Ruddlesden-Popper SrLa2Al2O7 (space group I4/mmm), (100) surface by the study of adsorption in HSE06+D4 (starting from r²SCAN's structures) => adsorption energy ΔE_F calculated with HSE06+D4 0.547 eV